Computed values

Zr3Ni in P4/mmm, #123 by rev-vdW-DF2 -> cell volume V 77.13 Å³, number of atoms in the cell 4
VRh in P4/mmm by r2SCAN+rVV10 -> unit cell volume (Z = 1) 26.58 Å³